Crystal, Symmetry, Case, Method, Remark, Result
ordered Ba0.5Sr0.5Te2, "P4/nbm, no. 125", holes, HSE06+SOC, -, Seebeck coefficient at 900 K (doping 1e+18 per cm³) 436 μV/K; Seebeck coefficient at 900 K (doping 1e+19 per cm³) 354 μV/K; Seebeck coefficient at 900 K (doping 1e+20 per cm³) 173 μV/K
Cu2InAlS4, "I-4, no. 82", electrons, r²SCAN+SOC, -, Seebeck coefficient at 900 K (doping 1e+18 per cm³) -441 μV/K; Seebeck coefficient at 900 K (doping 1e+19 per cm³) -250 μV/K; Seebeck coefficient at 900 K (doping 1e+20 per cm³) -100 μV/K
diopside-type CaMgGe2O6, -, holes, r²SCAN+SOC, -, Seebeck coefficient at 900 K (doping 1e+18 per cm³) 778 μV/K; Seebeck coefficient at 900 K (doping 1e+19 per cm³) 580 μV/K; Seebeck coefficient at 900 K (doping 1e+20 per cm³) 381 μV/K; Seebeck coefficient at 900 K (doping 1e+21 per cm³) 182 μV/K
cubic carnegieite NaAlSiO4, -, electrons, HSE06+SOC, -, Seebeck coefficient at 900 K (doping 1e+18 per cm³) -551 μV/K; Seebeck coefficient at 900 K (doping 1e+19 per cm³) -354 μV/K; Seebeck coefficient at 900 K (doping 1e+20 per cm³) -170 μV/K
CaC4O4, I41/amd, holes, HSE06+SOC, "The holes are so heavy that they may hop rather than move in bands, which the calculation assumes", Seebeck coefficient at 900 K (doping 1e+18 per cm³) 851 μV/K; Seebeck coefficient at 900 K (doping 1e+19 per cm³) 652 μV/K; Seebeck coefficient at 900 K (doping 1e+20 per cm³) 454 μV/K; Seebeck coefficient at 900 K (doping 1e+21 per cm³) 254 μV/K
calcium metavanadate (CaV2O6), "C2/m, no. 12", holes, r²SCAN+SOC, -, Seebeck coefficient at 900 K (doping 1e+18 per cm³) 854 μV/K; Seebeck coefficient at 900 K (doping 1e+19 per cm³) 656 μV/K; Seebeck coefficient at 900 K (doping 1e+20 per cm³) 458 μV/K; Seebeck coefficient at 900 K (doping 1e+21 per cm³) 260 μV/K
YAgMgTe3, P21/m, holes, r²SCAN+SOC, "The undoped crystal's own electrons and holes change the coefficient by 10 μV/K or more up to 10¹⁸ per cm³ at 600 K and up to 10¹⁹ at 900 K, and the second set's often at heavier doping and lower temperature too. Those values, of which some even have their sign reversed, hang on the gap, and on giving electrons and holes the same relaxation time. r2SCAN usually makes a gap too narrow. HSE06 gives these bands a gap of 0.89 eV", Seebeck coefficient at 900 K (doping 1e+18 per cm³) -75 μV/K; Seebeck coefficient at 900 K (doping 1e+19 per cm³) 364 μV/K; Seebeck coefficient at 900 K (doping 1e+20 per cm³) 246 μV/K; Seebeck coefficient at 900 K (doping 1e+21 per cm³) 107 μV/K
germanium dioxide (GeO2), "C2, no. 5", holes, HSE06+SOC, "The holes are so heavy that they may hop rather than move in bands, which the calculation assumes", Seebeck coefficient at 900 K (doping 1e+18 per cm³) 857 μV/K; Seebeck coefficient at 900 K (doping 1e+19 per cm³) 659 μV/K; Seebeck coefficient at 900 K (doping 1e+20 per cm³) 461 μV/K; Seebeck coefficient at 900 K (doping 1e+21 per cm³) 263 μV/K